- ScMo2B2 [P4/mbm, #127]: r²SCAN energy above the convex hull 82 meV/atom, cohesion energy 5.99 eV/atom, DOS at the Fermi level 0.34 per eV per atom, bare Sommerfeld coefficient 4.00 mJ/(mol K²), mass per unit volume 7.22 g/cm3
- LaNi4B [P6/mmm, #191]: r²SCAN heat capacity at constant volume (50 K) 33.6 J/(mol K), heat capacity at constant volume (100 K) 81.0 J/(mol K), heat capacity at constant volume (200 K) 118.2 J/(mol K), heat capacity at constant volume (298 K) 132.6 J/(mol K), heat capacity at constant volume (600 K) 144.6 J/(mol K), heat capacity at constant volume (1000 K) 147.6 J/(mol K)
- V6GaSb [Pm-3, #200]: PBEsol+DMFT coefficient of the T-linear term in the electronic heat capacity 46.208 mJ/(mol K²)
- Pd5Se [C2/m], (100) surface, 7.7 Å film: PBEsol+DMFT coefficient of the T-linear term in the electronic heat capacity 16.038 mJ/(mol K²)
- Ag2RhSiSe5 [P21/m, #11]: PET-MAD, harmonic, on a structure that the potential relaxed and DFT didn't edge ratio ν_high/ν_low of the lowest-lying vibrational band gap predicted by an ML potential (1 for a gapless spectrum) 1.07, EZP (ML potential) 29.5 meV/atom, harmonic lattice entropy at 298 K from ML force field phonons 351.9 J/(mol K)
- Ti6Ga2O [Fm-3m]: GGA-PBEsol frequency of the lowest Γ-point optical mode (negative values denote imaginary frequencies) 156.1 cm-1, coefficient of linear expansion at 300 K averaged over the three principal axes 8.009 ×10⁻⁶ K⁻¹, mean Gruneisen parameter ⟨γ⟩ (300 K) 1.407, constant-pressure heat capacity at 300 K 199.80 J/(mol K), entropy (298.15 K) 226.26 J/(mol K)
- NbW [Cmmm, #65]: PBEsol+DMFT coefficient of the T-linear term in the electronic heat capacity 2.852 mJ/(mol K²)
- CaSc3Pt4 [P4/mmm]: r²SCAN energy above the convex hull 47 meV/atom, cohesion energy 5.81 eV/atom, DOS at the Fermi level 0.48 per eV per atom, bare Sommerfeld coefficient 9.12 mJ/(mol K²), mass per unit volume 10.8 g/cm3, SOC-corrected formation energy -1.160 eV/atom
- ScNiB2 [Pnma, #62]: r²SCAN energy above the convex hull 34 meV/atom, cohesion energy 5.96 eV/atom, DOS at the Fermi level 0.35 per eV per atom, bare Sommerfeld coefficient 3.32 mJ/(mol K²), mass per unit volume 5.05 g/cm3
- Pt9InSb2 [P4/mmm, #123]: r²SCAN energy above the convex hull 73 meV/atom, cohesion energy 5.14 eV/atom, DOS at the Fermi level 0.34 per eV per atom, bare Sommerfeld coefficient 9.6 mJ/(mol K²), mass per unit volume 17.77 g/cm3, SOC-corrected formation energy -0.220 eV/atom
- Y7Co6Sn23 [P-3m1, #164]: r²SCAN energy above the convex hull 15 meV/atom, cohesion energy 4.03 eV/atom, DOS at the Fermi level 0.26 per eV per atom, bare Sommerfeld coefficient 22.0 mJ/(mol K²), mass per unit volume 7.69 g/cm3, SOC-corrected formation energy -0.357 eV/atom
- non-crystalline Zr0.44Hf0.25Ti0.25Ta0.06O2.03: r2SCAN+rVV10 (remark: a learned potential made the glass) vibrational entropy S_vib at 300 K 2.25 k_B per atom, ZPVE 70.3 meV/atom
- YNb6Sn6 [P6/mmm]: r²SCAN energy above the convex hull 0.0 meV/atom, cohesion energy 5.15 eV/atom, DOS at the Fermi level 0.17 per eV per atom, bare Sommerfeld coefficient 5.2 mJ/(mol K²), mass per unit volume 8.11 g/cm3, SOC-corrected formation energy -0.361 eV/atom
- TaSi [P213]: GGA-PBEsol frequency of the lowest Γ-point optical mode (negative values denote imaginary frequencies) 115.4 cm-1, coefficient of linear expansion at 300 K averaged over the three principal axes 5.804 ×10⁻⁶ K⁻¹, mean Gruneisen parameter ⟨γ⟩ (300 K) 1.489, constant-pressure heat capacity at 300 K 45.52 J/(mol K), entropy (298.15 K) 55.92 J/(mol K)
- ordered Ba0.25Sr0.75In [P4/mmm, #123]: r²SCAN energy above the convex hull 35 meV/atom, cohesion energy 2.66 eV/atom, DOS at the Fermi level 0.46 per eV per atom, bare Sommerfeld coefficient 2.16 mJ/(mol K²), mass per unit volume 5.13 g/cm3
- RhCoAl2 [Fm-3m, #225]: PBEsol+DMFT coefficient of the T-linear term in the electronic heat capacity 3.568 mJ/(mol K²)